First-principles data

With r²SCAN+rVV10, we obtain for Ti2Cu3 (P4/nmm) a mass density of 7.10 g/cm^3, an energy above the convex hull of competing phases of 2 meV atom⁻¹, an atomisation energy per atom of 4.58 eV per atom and a DOS(E<sub>F</sub>) of 0.30 per eV per atom.

With rVV10, we obtain for Ni<sub>2</sub>Ga<sub>2</sub>Se<sub>5</sub> (P-3m1, No. 164) a mass density of 5.546 g/cm^3, an average nearest-neighbor distance ⟨d<sub>NN</sub>⟩ of 2.470 Å, a lattice parameter a of 3.796 Å, a c of 15.64 Å and an average distance from the Ni site to its 6 nearest neighbors of 2.551 Å.

Calculations on Zr3In (Pm-3m) with r²SCAN+rVV10 yield a mass density of 7.33 g/cm^3, an energy above the convex hull of competing phases of -45 meV atom⁻¹, an atomisation energy per atom of 5.46 eV per atom and a DOS(E<sub>F</sub>) of 0.69 per eV per atom.

With r²SCAN+rVV10, we obtain for PdGaTe4 (P2/m) a mass density of 7.49 g/cm^3, an energy above the convex hull of competing phases of 69 meV atom⁻¹, an atomisation energy per atom of 3.18 eV per atom and a DOS(E<sub>F</sub>) of 0.34 per eV per atom.

Calculations on amorphous Hf54Si20Ta14Nb12 oxide with r²SCAN+rVV10 (remark: a learned potential made the glass) yield a ρ of 7.121 g/cm^3, a tensile modulus of 110.997 GPa, a mean coordination of the cations of 5.601, an average distance between bonded atoms of 1.997 Å and an E<sub>form</sub> of -3.341 eV per atom.

With r²SCAN+rVV10, we obtain for Tl<sub>4</sub>ScOsO<sub>4</sub>F<sub>4</sub> (Cmmm, No. 65) a mass density of 8.54 g/cm^3, an energy above the convex hull of competing phases of 69 meV atom⁻¹ and an atomisation energy per atom of 4.67 eV per atom.

Calculations on CsCr3H10 (C2/m) with r2SCAN yield a mass density of 2.72 g/cm^3 and an atomisation energy per atom of 2.49 eV per atom.

Calculations on TiPt3In2 (P4/mmm) with PBEsol yield a mass density of 14.17 g/cm^3, an average nearest-neighbor distance ⟨d<sub>NN</sub>⟩ of 2.763 Å, a lattice parameter a of 3.281 Å, a c of 9.396 Å and an average distance from the Pt site to its first coordination shell of 2.949 Å.

Calculations on Ba<sub>6</sub>PtAg (P-31c, No. 163) with r2SCAN yield a mass density of 4.40 g/cm^3, an energy above the convex hull of competing phases of 14 meV atom⁻¹, an atomisation energy per atom of 2.94 eV per atom and a DOS(E<sub>F</sub>) of 0.68 per eV per atom.

Calculations on Zr<sub>2</sub>Ge<sub>2</sub>SbTe (P4/nmm, No. 129) with r2SCAN yield a mass density of 7.43 g/cm^3, an atomisation energy per atom of 4.74 eV per atom and a DOS(E<sub>F</sub>) of 0.288 per eV per atom.

With a learned potential, we obtain for amorphous Mg<sub>0.56</sub>Si<sub>0.44</sub>O<sub>x</sub>N<sub>y</sub> (N/(N+O) = 0.39) a ρ of 2.839 g/cm^3, a number density (ρ<sub>N</sub>) of 85.082 atoms/nm³ and an average cation CN of 4.418.

Calculations on La<sub>3</sub>AlC<sub>3</sub> (P2<sub>1</sub>/c, No. 14) with r2SCAN yield a mass density of 6.05 g/cm^3, an energy above the convex hull of competing phases of 182 meV atom⁻¹ and an atomisation energy per atom of 5.65 eV per atom.

Calculations on magnesium metagermanate (P6<sub>3</sub>/mmc, No. 194) (ISPIN = 1) with r²SCAN+U yield a mass density of 4.63 g/cm^3. As measured, MgGeO3 (ilmenite, R-3) has a density of 4.97 g/cm³.

With r²SCAN+rVV10, we obtain for amorphous Ge50Te50 (remark: a learned potential made the glass) a ρ of 5.531 g/cm^3, a tensile modulus of 29.545 GPa, an average number of nearest neighbors per atom of 3.017, an average distance between bonded atoms of 2.698 Å and an E<sub>form</sub> of 0.066 eV per atom.

Calculations on InAl<sub>2</sub>BiSb<sub>2</sub> (Imm2, No. 44) with r²SCAN+rVV10 yield a mass density of 5.41 g/cm^3, an energy above the convex hull of competing phases of 32 meV atom⁻¹ and an atomisation energy per atom of 3.19 eV per atom.

With r²SCAN+rVV10, we obtain for MgZnPN<sub>3</sub> (Cc, No. 9) a mass density of 4.26 g/cm^3, an energy above the convex hull of competing phases of 1 meV atom⁻¹ and an atomisation energy per atom of 4.46 eV per atom.

Calculations on amorphous Zn63Sn37 oxide with r²SCAN+rVV10 (remark: a learned potential made the glass) yield a ρ of 6.165 g/cm^3, a tensile modulus of 115.232 GPa, a mean coordination of the cations of 4.934, an average distance between bonded atoms of 2.029 Å and an E<sub>form</sub> of -1.664 eV per atom.

Calculations on Al<sub>3</sub>Se (R-3m, No. 166) with r²SCAN+rVV10 yield a mass density of 3.49 g/cm^3, an energy above the convex hull of competing phases of 345 meV atom⁻¹, an atomisation energy per atom of 3.55 eV per atom and a DOS(E<sub>F</sub>) of 0.28 per eV per atom.

Calculations on NiSi9 (Cmcm) with r2SCAN yield a mass density of 2.75 g/cm^3, an energy above the convex hull of competing phases of 85 meV atom⁻¹, an atomisation energy per atom of 4.69 eV per atom and a DOS(E<sub>F</sub>) of 0.13 per eV per atom.

With r2SCAN, we obtain for Ga<sub>20</sub>Nb<sub>4</sub>PO<sub>39</sub>N (P1, No. 1) a mass density of 5.54 g/cm^3 and an atomisation energy per atom of 5.24 eV per atom.

Calculations on CuCdVO<sub>4</sub> (Cmcm, No. 63) with PBEsol yield a mass density of 5.61 g/cm^3.

Calculations on Lu<sub>2</sub>RuO<sub>5</sub> (P4<sub>2</sub>/m, No. 84) (ISPIN = 1) with r2SCAN yield a mass density of 8.83 g/cm^3, an atomisation energy per atom of 6.41 eV per atom and a DOS(E<sub>F</sub>) of 0.835 per eV per atom.

Calculations on ScCo2Ge (Fm-3m) with r2SCAN yield a mass density of 7.43 g/cm^3, an atomisation energy per atom of 4.75 eV per atom and a DOS(E<sub>F</sub>) of 0.23 per eV per atom.

Calculations on K<sub>2</sub>Au (P6/mmm, No. 191) with r2SCAN yield a mass density of 4.583 g/cm^3, an average nearest-neighbor distance ⟨d<sub>NN</sub>⟩ of 3.379 Å, a lattice parameter a of 5.565 Å, a c of 3.717 Å and an average distance from the Au site to its 14 nearest neighbors of 3.713 Å.

With r2SCAN, we obtain for Cu<sub>5</sub>C<sub>2</sub>S (P1, No. 1) a mass density of 6.14 g/cm^3, an energy above the convex hull of competing phases of 57 meV atom⁻¹, an atomisation energy per atom of 4.73 eV per atom and a DOS(E<sub>F</sub>) of 0.18 per eV per atom.

With r2SCAN, we obtain for CaBi<sub>2</sub>O<sub>6</sub> (P-31m, No. 162) a mass density of 6.938 g/cm^3, an average nearest-neighbor distance ⟨d<sub>NN</sub>⟩ of 2.145 Å, a lattice parameter a of 5.534 Å, a c of 5.000 Å and an average distance from the Ca site to its 6 nearest neighbors of 2.410 Å.

Calculations on In<sub>2</sub>Ga<sub>3</sub>Sb<sub>5</sub> (I-4m2, No. 119) with r2SCAN yield a mass density of 5.554 g/cm^3, an average nearest-neighbor distance ⟨d<sub>NN</sub>⟩ of 2.705 Å, a lattice parameter a of 4.454 Å, a c of 31.57 Å and an average distance from the Sb site to its 4 nearest neighbors of 2.731 Å.

Calculations on ZrTe<sub>4</sub> (I4<sub>1</sub>/amd, No. 141) with r2SCAN yield a mass density of 6.37 g/cm^3, an energy above the convex hull of competing phases of 215 meV atom⁻¹, an atomisation energy per atom of 3.42 eV per atom and a DOS(E<sub>F</sub>) of 0.61 per eV per atom.

Calculations on La<sub>2</sub>YGa (P4/mmm, No. 123) with r2SCAN yield a mass density of 6.288 g/cm^3, an average nearest-neighbor distance ⟨d<sub>NN</sub>⟩ of 3.362 Å, a lattice parameter a of 4.755 Å, a c of 5.097 Å and an average distance from the Ga site to its 12 nearest neighbors of 3.444 Å.

With r²SCAN+U, we obtain for BaTi<sub>2</sub>O<sub>4</sub> (Amm2, No. 38) a mass density of 5.60 g/cm^3 and an energy above the convex hull of competing phases of 30 meV atom⁻¹.

With r2SCAN, we obtain for Ti<sub>3</sub>WN<sub>6</sub> (P2/m, No. 10) a mass density of 5.87 g/cm^3, an atomisation energy per atom of 6.36 eV per atom and a DOS(E<sub>F</sub>) of 0.15 per eV per atom.

Calculations on MgCdTe<sub>2</sub> (P3m1, No. 156) with r²SCAN+rVV10 (remark: elastically unstable) yield a mass density of 5.27 g/cm^3.